Task: estimate the r²SCAN result for Mg₂Rh₃ in C2/m.
Answer: nearest neighbours (Rh–Rh) 2.41 Å and nearest neighbours (Mg–Rh) 2.73 Å

Q: What does r2SCAN+U give for KNaCoO3 in C2/c?
A: The nearest neighbours (Co–O) is 1.73 Å, the nearest neighbours (Na–O) is 2.28 Å and the nearest neighbours (K–O) is 2.68 Å.

Q: What does r²SCAN give for KBaRhH₆ in F4̄3m?
A: The nearest neighbours (Rh–H) is 1.66 Å, the nearest neighbours (Ba–H) is 2.85 Å and the nearest neighbours (K–H) is 2.85 Å.

Q: What does r²SCAN give for Sr₂AuZn₂ in C2/m?
A: The nearest neighbours (Zn–Zn) is 2.55 Å, the nearest neighbours (Au–Zn) is 2.63 Å, the nearest neighbours (Sr–Zn) is 3.23 Å and the nearest neighbours (Sr–Au) is 3.26 Å.

Q: What does r²SCAN give for La₂Pd₃SnGe₄ in P4̄m2?
A: The nearest neighbours (Pd–Ge) is 2.45 Å, the nearest neighbours (Sn–Ge) is 2.73 Å and the nearest neighbours (La–Ge) is 3.32 Å.

Task: estimate the r2SCAN+rVV10 result for Hf₅Bi₄ in I4/m.
Answer: nearest neighbours (Hf–Bi) 2.98 Å and nearest neighbours (Hf–Hf) 3.13 Å

Q: What does r²SCAN give for Ca2MnSi2 in C2/m?
A: The nearest neighbours (Si–Si) is 2.48 Å, the nearest neighbours (Mn–Si) is 2.52 Å and the nearest neighbours (Ca–Si) is 3.05 Å.

Q: What does r²SCAN give for α-Sr₂V₂O₇?
A: The nearest neighbours (V–O) is 1.66 Å and the nearest neighbours (Sr–O) is 2.48 Å.

Q: What does r²SCAN give for U2PS in R-3m?
A: The nearest neighbours (U–P) is 2.82 Å and the nearest neighbours (U–S) is 2.83 Å.

Task: estimate the r2SCAN+U result for Sr₂Cr₂F₁₀·H₂O in Cmce.
Answer: nearest neighbours (O–H) 0.98 Å, nearest neighbours (H–F) 1.64 Å, nearest neighbours (Cr–F) 1.89 Å and nearest neighbours (Sr–F) 2.46 Å

Task: estimate the r2SCAN+U+rVV10 result for BeCrSnF₆ in P1.
Answer: nearest neighbours (Be–F) 1.52 Å, nearest neighbours (Cr–F) 1.96 Å and nearest neighbours (Sn–F) 2.09 Å

Task: estimate the r²SCAN result for KBaGdWO₆ in F4̄3m.
Answer: nearest neighbours (W–O) 1.92 Å, nearest neighbours (Gd–O) 2.28 Å, nearest neighbours (Ba–O) 2.98 Å and nearest neighbours (K–O) 2.98 Å

Task: estimate the r2SCAN+rVV10 result for As2Te3O11 in P-1.
Answer: nearest neighbours (As–O) 1.68 Å and nearest neighbours (Te–O) 1.90 Å

Task: estimate the r2SCAN+rVV10 result for C₁₅H₁₈Cl₂O in C2.
Answer: nearest neighbours (C–H) 1.08 Å, nearest neighbours (C–O) 1.33 Å, nearest neighbours (C–C) 1.34 Å and nearest neighbours (C–Cl) 1.74 Å

Q: What does r²SCAN give for hexagonal KLiSO₄?
A: The nearest neighbours (S–O) is 1.48 Å, the nearest neighbours (Li–O) is 1.91 Å and the nearest neighbours (K–O) is 2.84 Å.

Q: What does r²SCAN give for Zr13In3 in Amm2?
A: The nearest neighbours (Zr–Zr) is 3.08 Å and the nearest neighbours (Zr–In) is 3.12 Å.

Q: What does r²SCAN give for La₂CuGaS₅ in Cmc2₁?
A: The nearest neighbours (Cu–S) is 2.22 Å, the nearest neighbours (Ga–S) is 2.26 Å and the nearest neighbours (La–S) is 2.87 Å.

Task: estimate the r²SCAN result for LiCdN in R3m.
Answer: nearest neighbours (N–N) 1.18 Å, nearest neighbours (Li–N) 2.09 Å and nearest neighbours (Cd–Cd) 2.98 Å

Q: What does r²SCAN give for Dy2Ni12As7 in P-6?
A: The nearest neighbours (Ni–As) is 2.25 Å and the nearest neighbours (Dy–As) is 2.95 Å.

Task: estimate the r2SCAN+rVV10 result for TlIn5Se8 in C2/m.
Answer: nearest neighbours (In–Se) 2.54 Å and nearest neighbours (Tl–Se) 3.32 Å

Q: What does r2SCAN+rVV10 give for NaLiSnBr₄ in Imma?
A: The nearest neighbours (Li–Br) is 2.52 Å, the nearest neighbours (Na–Br) is 2.92 Å and the nearest neighbours (Sn–Br) is 2.95 Å.

Q: What does r2SCAN+rVV10 give for SrCuAlTe₃ in P2₁/m?
A: The nearest neighbours (Cu–Cu) is 2.55 Å, the nearest neighbours (Cu–Te) is 2.61 Å, the nearest neighbours (Al–Te) is 2.73 Å and the nearest neighbours (Sr–Te) is 3.34 Å.

Q: What does r²SCAN give for Ba2Ga5Sn3 in C2/c?
A: The nearest neighbours (Ga–Ga) is 2.62 Å, the nearest neighbours (Ga–Sn) is 2.74 Å and the nearest neighbours (Ba–Ga) is 3.52 Å.

Task: estimate the r2SCAN+rVV10 result for NaBeInF₄ in P2₁/m.
Answer: nearest neighbours (Be–F) 1.51 Å, nearest neighbours (Na–F) 2.25 Å and nearest neighbours (In–F) 2.46 Å

Task: estimate the r2SCAN+rVV10 result for C₂₀H₂₀N₁₀NiO₂S₄ in P1̄.
Answer: nearest neighbours (Ni–S) 2.15 Å

Task: estimate the r²SCAN result for Mg₂MnRh₅B₂ in P4/mbm.
Answer: nearest neighbours (Rh–B) 2.13 Å, nearest neighbours (Mn–Rh) 2.60 Å and nearest neighbours (Mg–B) 2.62 Å

Q: What does r²SCAN give for Rb₂CdHf₃O₈ in R3m?
A: The nearest neighbours (Hf–O) is 2.08 Å, the nearest neighbours (Cd–O) is 2.19 Å and the nearest neighbours (Rb–O) is 2.78 Å.

Q: What does r²SCAN give for Li4MgN3H3 in Imm2?
A: The nearest neighbours (N–H) is 1.02 Å, the nearest neighbours (Li–N) is 1.96 Å and the nearest neighbours (Mg–N) is 2.07 Å.

Q: What does r²SCAN give for K4Au7Ge2 in R-3m?
A: The nearest neighbours (Au–Ge) is 2.44 Å, the nearest neighbours (Au–Au) is 2.77 Å and the nearest neighbours (K–Au) is 3.45 Å.

Task: estimate the r²SCAN result for AgClF in C2/c.
Answer: nearest neighbours (Ag–F) 2.06 Å and nearest neighbours (Ag–Cl) 2.44 Å

Q: What does r²SCAN give for Ac₄O₂S₃F₂ in P3̄m1?
A: The nearest neighbours (Ac–F) is 2.47 Å, the nearest neighbours (Ac–O) is 2.47 Å and the nearest neighbours (Ac–S) is 3.17 Å.

Task: estimate the r²SCAN result for MgPdSn₄ in I4/mcm.
Answer: nearest neighbours (Pd–Sn) 2.88 Å and nearest neighbours (Mg–Sn) 3.09 Å